Calculated properties

r2SCAN+rVV10 with HSE06 band edges gives the Mo5Ge3(110) (I4/mcm)/GaF3(10-14) (R-3c) interface (remark: this method failed a lab check: a barrier's change between two metals on one substrate) an electron barrier of 1.10 eV and a hole barrier of 6.66 eV.